Simulation summary

When calcium manganese oxide (CaMnO₃) in R3̄ (T = 600 K) is calculated with r2SCAN+U, the median free path (heat carriers) is 15 nm, the median speed (heat carriers) is 4.0 km/s and the median lifetime (heat carriers) is 3.6 ps.
When Fm-3m LaS(100) on I-42d AgAlS2(101) is calculated with r2SCAN+rVV10 (remark: this method failed a lab check: work of separation), the work of separation is 1.19 J/m².
When Rb₃Na₂IrO₆ in C2/m is calculated with r²SCAN, the resistivity times mean free path along worst axis is 107 ×10⁻¹⁶ Ω m² and the spin polarisation of current is 100 %.
When a (101̄0) slab of Ru₃PtGa₄ in R3̄m (thickness t = 4.9 Å) is calculated with r²SCAN, the surface energy is 2.07 J/m2.
When BeZnS₂ in P4̄m2 is calculated with PBEsol+D3(BJ), the electron effective mass is 0.40 m_e.
When CuAgZnSiSe₄ in I4̄ is calculated with HSE, the calculated band gap is 1.44 eV.
We ran r²SCAN on the MoIr/CdTe (110) metal-semiconductor junction and found that its interface energy is 1.56 J/m².
We ran GGA-PBEsol on the (001) surface of La3PAs2 in Immm (12.9 Å film) and found that its density of states within about 0.2 eV of the Fermi level is 0.252 states/eV per atom.
When rock salt scandium(III) nitride is calculated with r2SCAN+rVV10, the calculated widest gap near the Fermi level is 0.299 eV and the calculated gap between filled and empty levels is 0.299 eV. Experimentally, it has a band gap of 0.9 eV.
We ran r²SCAN on Ge3N4 in I-43d and found that its electrons per atom (filled shells, Ge 4s) is 0.8, its band centre from the valence band top (filled shells, Ge 4s) is -10.14 eV, its electrons per atom (filled shells, Ge 4p) is 1.2, its band centre from the valence band top (filled shells, Ge 4p) is -4.87 eV, its electrons per atom (filled shells, N 2p) is 4.4 and its band centre from the valence band top (filled shells, N 2p) is -3.57 eV.
When Rb₂Ti₂Se₅ in C2/c is calculated with r2SCAN+rVV10, the electrons per atom (filled shells, Rb 4p) is 6.0, the band centre from the valence band top (filled shells, Rb 4p) is -10.27 eV, the electrons per atom (filled shells, Ti 3d) is 2.6, the band centre from the valence band top (filled shells, Ti 3d) is -2.06 eV, the electrons per atom (filled shells, Se 4p) is 4.7 and the band centre from the valence band top (filled shells, Se 4p) is -1.87 eV.
We ran r2SCAN+rVV10 on PbCuCrS₃ in Cmcm and found that its largest atomic moment is 2.84 μB, its magnetisation is 0.32 T and its lead of parallel spins over the best other order is 3 meV per magnetic atom.